Computed values

Calculations on RbAm(CO3)2 (C2/c) with r²SCAN yield a total magnetic moment per formula unit of 6.0 μB.

With r²SCAN, we obtain for HfZr4Ta2Nb3Al30 (I4mm) a total magnetic moment per formula unit of 0.00 μB.

Calculations on BaLaCuS3 (Pnma) with r²SCAN yield a total magnetic moment per formula unit of 0.00 μB.

With r²SCAN, we obtain for TiFeCo2Al2 (I4/mmm) a total magnetic moment per formula unit of 0.00 μB.

Calculations on CeCrN2H (P4/mmm) with r²SCAN yield a total magnetic moment per formula unit of 0.00 μB.

With r²SCAN, we obtain for Hf4Zr2Ti2N9 (Immm) a total magnetic moment per formula unit of 0.00 μB.

Calculations on SrC2 (Cmcm) with r²SCAN yield a total magnetic moment per formula unit of 0.00 μB.

Calculations on Cu5Ge2S7 (C2) with GGA-PBE yield a total magnetic moment per formula unit of 0.00 μB.

With HSE, we obtain for BaGe2O5 (Pbam) a total magnetic moment per formula unit of 0.00 μB.

With r²SCAN, we obtain for PdNi (R-3m) a total magnetic moment per formula unit of 1.14 μB.

With r²SCAN, we obtain for Na2SnO3 (C2/c) a total magnetic moment per formula unit of 0.00 μB.

With r²SCAN, we obtain for LaMn6Ge6 (P6/mmm) a total magnetic moment per formula unit of 13.40 μB.

Calculations on In2SnSe3 (P3m1) with r²SCAN yield a total magnetic moment per formula unit of 0.00 μB.

Calculations on Sm2TaC2N (P-3m1) with r²SCAN (remark: 4f moments left out) yield a total magnetic moment per formula unit of 0.00 μB.

Calculations on Ba2Mn3As2O2 (I4/mmm) with HSEsol (remark: not the ground state) yield a total magnetic moment per formula unit of 9.75 μB.

Calculations on ZnAuF3 (P-1) with r²SCAN yield a total magnetic moment per formula unit of 0.00 μB.